First-principles data

formula & space group & theory & remark & magnetic moment [μB per formula unit] \\
\hline
LiNbO3-type FeInO$_3$ & - & r2SCAN+U & - & 0.00 \\
K$_2$NaSrCaY$_3$Mn$_4$O$_{16}$ & P2$_1$/m & DFT-r2SCAN & the magnetic order is undecided & 6.00 \\